Within PBEsol, Ca₂Ag₂CTe [P6̄m2, #187] is found to have a cell volume of 129.8 Å³, a number of atoms in the cell of 6 and a volume per atom of 21.63 Å³.
BaBi2Sc2O7 [R32] was studied in HSE06, where its unit cell volume (hexagonal axes, Z = 3) equals 738.8 Å³.
Li4CuCl5 [Cmmm] was studied in r2SCAN+rVV10, where its unit cell volume (Z = 4) equals 652.8 Å³ and its volume per atom equals 16.32 Å³.
BaNiC [P3̄m1, #164] was studied in r2SCAN, where its unit-cell volume (78 atoms) equals 1609 Å³.
Within PBEsol, Sn₂SeS [C2/m, #12] is found to have a cell volume V of 399.7 Å³, a number of formula units Z of 4 and a volume per atom of 24.98 Å³.
Within PBEsol, Pd₂Cu₂Sn [I4mm, #107] is found to have a unit cell volume of 146.3 Å³ and a number of atoms in the cell of 10.
Within r2SCAN, LaNi₅H₆ [P3m1, #156] is found to have a volume of the conventional unit cell of 103.4 Å³, a number of formula units Z of 1 and a volume per atom of 8.620 Å³.
Within r2SCAN, SrP₂N₄ [Ima2, #46] is found to have a cell volume (28 atoms) of 346.4 Å³.
Within LDA, Ag₃CuI₄ [R3̄m, #166] is found to have a volume of the conventional unit cell (hexagonal axes) of 605.9 Å³, a number of formula units Z of 3 and a volume per atom of 25.25 Å³.
Within CHGNet 0.3.0 (machine-learned potential), silver chromium disulfide (AgCrS₂) [P3̄m1, #164] is found to have a volume of the unit cell of 70.04 Å³, a number of formula units Z of 1 and a volume per atom of 17.51 Å³.
Within r2SCAN+rVV10, cadmium pyroantimonate (Cd₂Sb₂O₇) [Imma, #74] is found to have a cell volume V (Z = 4) of 542.5 Å³ and a volume per atom of 12.33 Å³.
ZrSn₃Se₇S [Cm, #8] was studied in LDA, where its unit cell volume (Z = 2) equals 581.0 Å³.
Y3Au2Pd3 [P-62m] was studied in PET-OMat-S (machine-learned potential), where its conventional cell volume equals 171.1 Å³ and its number of formula units Z equals 1.
Mg₄Au₈Al₃Si [Pm3̄m, #221] was studied in r2SCAN+rVV10, where its unit cell volume equals 263.6 Å³ and its number of atoms in the cell equals 16.
delta-tantalum(III) nitride [Fm3̄m, #225] was studied in PBE, where its cell volume V equals 86.21 Å³ and its number of atoms in the cell equals 8.
Within r2SCAN, Nb₃ZrBi₂P₂ [P3m1, #156] is found to have a conventional cell volume (8 atoms) of 161.9 Å³.